V2O3 [P21/c] by r2SCAN+U shifted to the HSE06 gap → calculated absorption onset relative to the band gap 0.04 eV, threshold energy for direct absorption of 10 per micrometer 2.47 eV, linear absorption coefficient (direct transitions, 589 nm) 0.00 per μm, ideal solar cell efficiency η (thickness L = 0.5 μm, direct absorption) 14.6 %
TlAgInCl6 [C2, monoclinic] by r2SCAN+rVV10 shifted to the HSE06 gap → calculated absorption onset relative to the band gap 0.05 eV, threshold energy for direct absorption of 10 per micrometer 1.16 eV, linear absorption coefficient (direct transitions, 589 nm) 1.2 per μm, ideal solar cell efficiency η (thickness L = 0.5 μm, direct absorption) 30.6 %